First-principles data

Within r²SCAN, In9Ni2Ca [P6/mmm] (remark: metallic, and in good metals electrons carry most of the heat) is found to have a Pugh's ratio B/G of 4.26, a speed of longitudinal sound waves of 3.29 km s⁻¹, a sound velocity v_T (shear mode) of 1.39 km s⁻¹, a Debye-averaged speed of sound of 1.57 km s⁻¹, a T_Debye of 164 K and a minimum lattice contribution to the thermal conductivity of 0.41 W/mK.
Within r²SCAN, LiPd2Tl [I4/mmm] (remark: metallic, and in good metals electrons carry most of the heat) is found to have a Pugh's ratio B/G of 2.88, a speed of longitudinal sound waves of 3.78 km s⁻¹, a sound velocity v_T (shear mode) of 1.84 km s⁻¹, a Debye-averaged speed of sound of 2.07 km s⁻¹, a T_Debye of 244 K and a minimum lattice contribution to the thermal conductivity of 0.65 W/mK.
Ba2Sr3GaAl5 [P-6m2] was studied in r²SCAN (remark: metallic, and in good metals electrons carry most of the heat), where its Pugh's ratio B/G equals 1.92, its speed of longitudinal sound waves equals 3.88 km s⁻¹, its sound velocity v_T (shear mode) equals 2.15 km s⁻¹, its Debye-averaged speed of sound equals 2.39 km s⁻¹, its T_Debye equals 230 K and its minimum lattice contribution to the thermal conductivity equals 0.47 W/mK.
Within r²SCAN, AlPtO2 [R-3m] (remark: metallic, and in good metals electrons carry most of the heat) is found to have a Pugh's ratio B/G of 1.94, a speed of longitudinal sound waves of 6.29 km s⁻¹, a sound velocity v_T (shear mode) of 3.48 km s⁻¹, a Debye-averaged speed of sound of 3.87 km s⁻¹, a T_Debye of 529 K and a minimum lattice contribution to the thermal conductivity of 1.5 W/mK.
Within r²SCAN, Al3RuHf2 [P63/mmc] (remark: metallic, and in good metals electrons carry most of the heat) is found to have a Pugh's ratio B/G of 1.53, a speed of longitudinal sound waves of 5.70 km s⁻¹, a sound velocity v_T (shear mode) of 3.36 km s⁻¹, a Debye-averaged speed of sound of 3.73 km s⁻¹, a T_Debye of 434 K and a minimum lattice contribution to the thermal conductivity of 1.1 W/mK.
Zn2PdSr2P3 [P63/mmc] was studied in r²SCAN (remark: metallic, and in good metals electrons carry most of the heat), where its Pugh's ratio B/G equals 1.76, its speed of longitudinal sound waves equals 5.14 km s⁻¹, its sound velocity v_T (shear mode) equals 2.92 km s⁻¹, its Debye-averaged speed of sound equals 3.25 km s⁻¹, its T_Debye equals 350 K and its minimum lattice contribution to the thermal conductivity equals 0.80 W/mK.
Within r2SCAN+rVV10, ordered YSb0.5P0.5 [R-3m] (remark: metallic, and in good metals electrons carry most of the heat) is found to have a Pugh's ratio B/G of 1.56, a speed of longitudinal sound waves of 5.21 km s⁻¹, a sound velocity v_T (shear mode) of 3.07 km s⁻¹, a Debye-averaged speed of sound of 3.40 km s⁻¹, a T_Debye of 342 K and a minimum lattice contribution to the thermal conductivity of 0.72 W/mK.
Within r²SCAN, SmSF [P4/nmm] is found to have a Pugh's ratio B/G of 1.92, a speed of longitudinal sound waves of 5.41 km s⁻¹, a sound velocity v_T (shear mode) of 3.00 km s⁻¹, a Debye-averaged speed of sound of 3.34 km s⁻¹, a T_Debye of 386 K and a minimum lattice contribution to the thermal conductivity of 0.95 W/mK.
CuNiHfMg [F-43m] was studied in r²SCAN (remark: metallic, and in good metals electrons carry most of the heat), where its Pugh's ratio B/G equals 2.28, its speed of longitudinal sound waves equals 4.74 km s⁻¹, its sound velocity v_T (shear mode) equals 2.49 km s⁻¹, its Debye-averaged speed of sound equals 2.79 km s⁻¹, its T_Debye equals 335 K and its minimum lattice contribution to the thermal conductivity equals 0.88 W/mK.
gamma-TiH [P42/mmc] was studied in r²SCAN (remark: metallic, and in good metals electrons carry most of the heat), where its Pugh's ratio B/G equals 3.11, its speed of longitudinal sound waves equals 6.91 km s⁻¹, its sound velocity v_T (shear mode) equals 3.28 km s⁻¹, its Debye-averaged speed of sound equals 3.69 km s⁻¹, its T_Debye equals 511 K and its minimum lattice contribution to the thermal conductivity equals 1.6 W/mK.
Within r²SCAN, SrRhCuGe2 [I-4m2] (remark: metallic, and in good metals electrons carry most of the heat) is found to have a Pugh's ratio B/G of 2.10, a speed of longitudinal sound waves of 4.33 km s⁻¹, a sound velocity v_T (shear mode) of 2.34 km s⁻¹, a Debye-averaged speed of sound of 2.61 km s⁻¹, a T_Debye of 292 K and a minimum lattice contribution to the thermal conductivity of 0.71 W/mK.
Au8Mg2Ca [C2/m] was studied in r²SCAN (remark: metallic, and in good metals electrons carry most of the heat), where its Pugh's ratio B/G equals 3.64, its speed of longitudinal sound waves equals 3.21 km s⁻¹, its sound velocity v_T (shear mode) equals 1.44 km s⁻¹, its Debye-averaged speed of sound equals 1.63 km s⁻¹, its T_Debye equals 184 K and its minimum lattice contribution to the thermal conductivity equals 0.49 W/mK.